We ran r2SCAN on VWB2 (Amm2) and found that its bulk modulus is 327 GPa.

We ran r2SCAN on YPdC2 (Amm2) (nonmagnetic calculation) and found that its bulk modulus is 141 GPa.

We ran PBEsol on CdZnS2 (P-4m2) (-1.2% biaxial strain in the (001) plane) and found that its bulk modulus is 73 GPa.

When Hf3Be (P6_3/mmc) is calculated with PBEsol, the bulk modulus is 110 GPa.

When SnGeO4 (Cmmm) is calculated with PBEsol, the bulk modulus is 210 GPa.

We ran PET-OMat-S (machine-learned potential) on Ru3Al (Immm) and found that its bulk modulus is 243 GPa.

We ran PBEsol on boron antimonide (BSb) (F-43m) and found that its bulk modulus is 106 GPa.

We ran PBE on TiMnSb2 (P-3m1) and found that its bulk modulus is 70 GPa.

When MgCdSe2 (P3m1) is calculated with PBEsol, the bulk modulus is 49 GPa.

We ran PBEsol on L21 HfNi2Ga and found that its bulk modulus is 180 GPa.

When lithium hexafluorogermanate (Li2GeF6) (P4_2/mnm) is calculated with r2SCAN+rVV10, the bulk modulus is 63 GPa.

When BaPdSb (P6_3/mmc) is calculated with r2SCAN, the bulk modulus is 56 GPa.